Calculated properties

Compound; Symmetry; Theory; Result
monoclinic CaHgI4; P2/m, No. 10; r2SCAN+rVV10 shifted to the HSE06 gap; "refractive index at 589 nm nearly normal to the bc plane 2.45; refractive index along the b axis at 589 nm 2.47; refractive index at 589 nm at 5° to the c axis 2.49"
CsKAu2; Amm2; r2SCAN shifted to the HSE06 gap; "a-axis refractive index at 589 nm 3.25; refractive index along the b axis at 589 nm 2.95; index of refraction for c-polarized light (589 nm) 2.59"
trigonal LiHgNpCl6; P312, No. 149; r2SCAN+rVV10 shifted to the HSE06 gap; "refractive index perpendicular to the c axis at 589 nm 2.56; index of refraction for c-polarized light (589 nm) 2.72"
tetragonal Cs2Th(PO4)2; I41/amd, No. 141; r2SCAN shifted to the HSE06 gap; "refractive index perpendicular to the c axis at 589 nm 1.68; index of refraction for c-polarized light (589 nm) 1.69"